Calculated properties

According to PET-OMat-S+D3(BJ) (machine-learned potential), GaIn3Te2S2 in Cm has a cell volume per atom of 30.1 Å³ per atom. According to r2SCAN+rVV10, NH6O2F in Pnma has an energy above hull (E_hull) of 271 meV per atom, an atomisation energy per atom of 3.35 eV per atom and a D_calc of 1.56 g/cc. At the r2SCAN with HSE06 band edges level, B on C's site in Mg2C3 in Pnnm (site 2a at 0 0 0) (remark: further charges may be stable) shows a (0/-) level relative to the valence band maximum of 0.81 eV and a (0/-) level's depth below the conduction band minimum of 1.61 eV. According to r2SCAN+U+rVV10, Na2Mn3Br6Cl2 in R-3m has a NN Mn–Cl separation of 2.59 angstrom, a NN Mn–Br separation of 2.69 angstrom and a NN Na–Br separation of 2.93 angstrom. At the r2SCAN+rVV10 level, WCs2Se4 in Pnma shows an energy above hull (E_hull) of 0.0 meV per atom, an atomisation energy per atom of 4.01 eV per atom, a D_calc of 5.03 g/cc and an E_form (SOC) of -1.034 eV per atom. According to HSE06, Y6P2TeS3 in C2/m has a theoretical electronic band gap of 0.00 eV. At the r2SCAN with HSE06 band edges level, crystalline WC on a-Al2O3, with 4.5 O/nm² at the interface (remark: a learned potential made the glass; doubtful) shows a φBp of 2.633 eV. At the r2SCAN level, RuPrGe in P4/nmm shows a formation energy per atom of -0.71 eV per atom. At the MS0 level, the (110) surface of RbAuSeS2 in C2/c (10.9 Å film) shows a surface ionisation energy of 5.49 eV. According to r2SCAN, Mn2YP2 in I4/mmm has a NN Mn–P separation of 2.35 angstrom and a NN Y–P separation of 3.03 angstrom. According to r2SCAN, Cr2NiS4 (100) in C2/m (outermost layer half a plane of Ni, subsurface S) has a m_loc of the uppermost Ni sites of 0.33 μB and a m_loc of the uppermost Cr sites of 2.58 μB. According to r2SCAN, Mg2CaSr6 in C2/m has a C46 of 1.3 GPa. According to r2SCAN, RuY3N in Cmcm has a saturation magnetization of 0.040 T and a degree of spin polarisation at the Fermi energy of -37 %. According to r2SCAN, Sn6Mg5Ca in Immm has a density of states at the Fermi energy including spin-orbit interaction of 0.39 per eV per atom. At the r2SCAN+U level, ScCo2KF8 in C2/m shows a magnetic moment per atom of 0.00 μB per atom. At the r2SCAN level, Na3MoO3N in Pmn21 (remark: signs depend on the cell's orientation) shows an electronic EO coefficient r33^el of -2.40 pm/V, an electronic EO coefficient r23^el of -1.03 pm/V, an electronic EO coefficient r42^el of -0.90 pm/V, an electronic EO coefficient r13^el of -0.84 pm/V and an electronic EO coefficient r51^el of -0.75 pm/V. At the MACE-MPA-0 (machine-learned potential) level, Al3Cu2Pd in P4/mmm shows a bulk elastic modulus of 128 GPa. According to r2SCAN+rVV10 and r2SCAN, Zn2Cd2TeSe3 in C2 has a C44 of 28.3 GPa, a C55 of 17.8 GPa, a C66 of 28.6 GPa, a C15 of -8.7 GPa, a C25 of 0.2 GPa and a C35 of 7.4 GPa. At the r2SCAN with spin–orbit coupling level, mobile holes (h⁺) in PtAgAsS2 in Cmc21 (remark: The undoped crystal's own electrons and holes change the coefficient by 10 μV/K or more up to 10¹⁸ per cm³ at 300 K, up to 10¹⁹ at 600 K and up to 10²⁰ at 900 K, and the second set's often at heavier doping and lower temperature too. Those values, of which some even have their sign reversed, hang on the gap, and on giving electrons and holes the same relaxation time. r2SCAN usually makes a gap too narrow. HSE06 gives these bands a gap of 0.69 eV) shows a peak relaxation-time-normalized power factor at 600 K of 13 ×10¹⁰ W/(m K² s) and a peak relaxation-time-normalized power factor at 900 K of 24 ×10¹⁰ W/(m K² s). At the HSEsol level, V3LiO8 in P21/m shows a theoretical direct band gap of 3.42 eV. According to r2SCAN+rVV10, Cu3GeTe4 in I-42m has a NN Cu–Te separation of 2.53 angstrom and a NN Ge–Te separation of 2.63 angstrom. According to r2SCAN, ReNbTe (110) in F-43m has a surface energy γ of 1.69 J m⁻². According to r2SCAN, Ir3Mn in Pmmm has a magnitude of the Mn spin magnetic moment with spin-orbit coupling of 3.47 μB. At the r2SCAN level, Ga3CuBa in Cmcm shows a spectral extent of optical hyperbolicity of 0.00 eV and a mean interband ε″ (800–2500 nm) of 36.